ordered In0.5Ga0.5SbSeTe2 (Pm, monoclinic) | vdW-DF3-opt1 (remark: doubtful: it includes the strain energy of another functional's geometry) | energy of mixing from InSbSeTe2 and GaSbSeTe2 in the R3m structure: 7.682 meV/atom